HSE06+D3 predicts that CdS (space group P3m1) has a unit cell volume (Z = 6) of 287.5 Å³.
r2SCANh predicts that Be5CN2 (space group I-4m2) has a unit cell volume of 108.5 Å³, a number of formula units Z of 2 and a volume per atom of 6.780 Å³.
SevenNet-0 (machine-learned potential) gives V4AlS8 (space group F-43m) a unit cell volume of 916.9 Å³, a number of formula units Z of 4 and a volume per atom of 17.63 Å³.
DFT (r2SCAN) predicts that NaAsNF (space group R3m) has a unit cell volume (hexagonal axes, Z = 3) of 154.7 Å³.
PET-MAD-S 1.6 (machine-learned potential) gives ZnSn3Te4 (space group P4/mmm) a unit cell volume (8 atoms) of 242.4 Å³ and a volume per atom of 30.30 Å³.
DFT-LDA predicts that TiMoS2Se2 (space group P-6m2) has a unit cell volume of 111.0 Å³ and a number of formula units Z of 1.
DFT (PBEsol) gives BaBe3O4 (space group P-62c) a unit cell volume of 172.9 Å³, a number of atoms in the cell of 16 and a volume per atom of 10.80 Å³.
DFT (r2SCAN) predicts that CaGa3Al (space group I4mm) has a unit cell volume of 202.1 Å³ and a number of atoms in the cell of 10.
PBE+D3(BJ) gives Ga2SSe (space group P-6m2) a unit cell volume of 183.9 Å³ and a number of atoms in the cell of 8.
DFT (r2SCAN) gives Li2Mn3B2O7 (space group Cc) a unit cell volume of 529.2 Å³ and a number of formula units Z of 4.
SevenNet-l3i5 (machine-learned potential) gives MgAu6Zn5 (space group Immm) (remark: doubtful: it relaxed to a cell whose proportions differ from the given one's by over 8%) a unit cell volume of 396.2 Å³, a number of formula units Z of 2 and a volume per atom of 16.51 Å³.
PET-OMAD-S (machine-learned potential) gives Nb3Mo3Al2 (space group R32) a unit cell volume (hexagonal axes, 24 atoms) of 381.3 Å³ and a volume per atom of 15.89 Å³.
r2SCAN+D3(BJ) predicts that BaCaRuAlO6 (space group F-43m) (remark: not the ground state) has a unit cell volume of 461.0 Å³ and a number of atoms in the cell of 40.
DFT (PBEsol) predicts that Sr3Zn6As2PSb3 (space group P31m) has a unit cell volume (15 atoms) of 357.2 Å³.
r2SCAN+rVV10 gives C24H44Cu2O10 (space group P-1) a unit cell volume of 724.0 Å³ and a number of formula units Z of 1.
hybrid DFT (HSE06) predicts that Co8O(PO4)4Cl3 (space group P1) has a unit cell volume of 407.0 Å³ and a number of formula units Z of 1.
DFT (PBEsol) gives Al5BN3P3 (space group Cm) a unit cell volume of 331.8 Å³ and a number of atoms in the cell of 24.
DFT (r2SCAN) gives Ba3Pa2O5N2 (space group I4/mmm) a unit cell volume of 445.7 Å³ and a number of atoms in the cell of 24.
DFT (r2SCAN) predicts that ScPt2Zn3 (space group Cmmm) has a unit cell volume of 193.4 Å³ and a number of formula units Z of 2.
PET-OMat-S+D3(BJ) (machine-learned potential) gives Tl3Al3P3Sb2As (space group P31m) a unit cell volume of 325.0 Å³ and a number of formula units Z of 1.
DFT (r2SCAN) predicts that Al2B5 (space group P21/m) has a unit cell volume (Z = 4) of 245.8 Å³.
DFT (r2SCAN) predicts that Sc7InO12 (space group Pm) has a unit cell volume (Z = 1) of 210.8 Å³ and a volume per atom of 10.54 Å³.
DFT (PBEsol) gives In8PAs3Sb4 (space group R3m) a unit cell volume (hexagonal axes) of 1486 Å³ and a number of formula units Z of 3.
r2SCAN+D4 predicts that tetradymite-type Bi2TeSe2 has a unit cell volume (hexagonal axes, Z = 3) of 468.8 Å³.
DFT (r2SCAN) predicts that La6C2O3N (space group C2/m) has a unit cell volume (Z = 2) of 449.3 Å³.
DFT (r2SCAN) predicts that TaNb4N5 (space group Cm) has a unit cell volume of 217.1 Å³, a number of formula units Z of 2 and a volume per atom of 10.85 Å³.
PET-OMAD-S (machine-learned potential) predicts that InGaAsSb (space group R3m) has a unit cell volume (hexagonal axes) of 342.7 Å³ and a number of atoms in the cell of 12.
MACE-MPA-0 (machine-learned potential) gives Na2Mg2Si2O7 (space group P-31m) a unit cell volume (Z = 1) of 145.6 Å³.
DFT (r2SCAN) predicts that Zn4Ga5Al3O16 (space group R3m) has a unit cell volume (hexagonal axes, 84 atoms) of 841.7 Å³.
r2SCAN+rVV10 gives NiAu2Zn3 (space group P4/mmm) a unit cell volume of 84.42 Å³ and a number of atoms in the cell of 6.
PET-OMAD-S (machine-learned potential) gives MgPt4Zn3 (space group I4/mmm) a unit cell volume (16 atoms) of 227.9 Å³.
hybrid DFT (HSE06) predicts that Ba4Zr3PbO12 (space group Im-3m) has a unit cell volume (Z = 2) of 596.1 Å³.